Simulation summary

AuZn5 in No. 189, at 10 gigapascals; HSE06; lowest optical phonon at the zone centre (negative if imaginary): 104.2 cm⁻¹
PbSe2 (lead diselenide) in No. 140; PBEsol; lowest optical phonon at the zone centre (negative if imaginary): -47.95 cm⁻¹
GePb4Te5 in No. 71; PET-OMat-S (machine-learned potential); lowest optical phonon at the zone centre (negative if imaginary): -100.1 cm⁻¹
Ba2Cu2SSeTe in No. 8, (001) in-plane biaxial strain of +2%, no out-of-plane cell relaxation; r²SCAN; lowest optical phonon at the zone centre (negative if imaginary): 26.95 cm⁻¹
CsCl-type ruthenium monosilicide in No. 221, -2.4% uniaxial deformation along [111]; r²SCAN; lowest optical phonon at the zone centre (negative if imaginary): 214.2 cm⁻¹
CrFeW2 in No. 225, lattice parameters set to Ta2CrFe values; HSE06; lowest optical phonon at the zone centre (negative if imaginary): 148.9 cm⁻¹
HfS2 (hafnium disulfide) in No. 166; rVV10; lowest optical phonon at the zone centre (negative if imaginary): 133.2 cm⁻¹
AgCuAl2Te4 in I-4, +1% biaxial strain in the (100) plane; r²SCAN; lowest optical phonon at the zone centre (negative if imaginary): 45.16 cm⁻¹; mean electronic relative permittivity: 8.182; long-wavelength refractive index (mean over directions): 2.860
NbMoGe4 in C2/m; SevenNet-0 (machine-learned potential); lowest optical phonon at the zone centre (negative if imaginary): 16.17 cm⁻¹
InNbO4 in F-43m, on the lattice of YNbO4; r²SCAN; lowest optical phonon at the zone centre (negative if imaginary): 141.0 cm⁻¹; mean electronic relative permittivity: 2.338; long-wavelength refractive index (mean over directions): 1.529; birefringence (extraordinary less ordinary index): 0.000
N4Nb2VZr in No. 25; PBEsol; lowest optical phonon at the zone centre (negative if imaginary): 164.3 cm⁻¹; electron-phonon coupling constant λ: 0.526; electrons' mean free path at 300 K: 3.641 nm
Ag2SeSnTe2 in No. 36; r²SCAN; lowest optical phonon at the zone centre (negative if imaginary): 21.82 cm⁻¹; mean lattice thermal conductivity at 300 K: 0.775 W/(m K); mean lattice thermal conductivity at 300 K with a single isotope of each element: 0.778 W/(m K)
NiAs-type AuSn, (0001) in-plane biaxial strain of +2.4%, no out-of-plane cell relaxation; r²SCAN; lowest optical phonon at the zone centre (negative if imaginary): 37.84 cm⁻¹
AuCoO2 in No. 194; r²SCAN; lowest optical phonon at the zone centre (negative if imaginary): 58.12 cm⁻¹
As2AuGe in No. 12, (010) in-plane biaxial strain of +1.5%, no out-of-plane cell relaxation; PET-OMat-S (machine-learned potential); lowest optical phonon at the zone centre (negative if imaginary): -50.31 cm⁻¹
In6Ir in No. 123; HSE06; lowest optical phonon at the zone centre (negative if imaginary): 30.91 cm⁻¹